Simulation summary

B2NAs [P-4m2], -1% biaxial strain in the (100) plane by PBE+D3(BJ) -> V/N 9.3 A^3/atom
HfSI [P42/mmc] by r2SCAN+rVV10, for the best-conducting or the mean polarisation -> lowest plasmon energy ħω_p (highest-conductivity or averaged polarization) 19.84 eV
Cu3Au-type Pt$_3$Cd by PBE -> density of electronic states g(E) within roughly 0.4 eV on either side of the Fermi level 0.842 states/eV per atom
ZrOs [No. 221] by rev-vdW-DF2 (remark: doubtful) -> Fermi velocity averaged over the Fermi surface 7.165 10⁵ m/s